Ba6Se3S2 (C2)
functional: PBEsol
mixing energy relative to Ba6S5 and Ba6Se5 in the C2/m structure: 3.150 meV atom⁻¹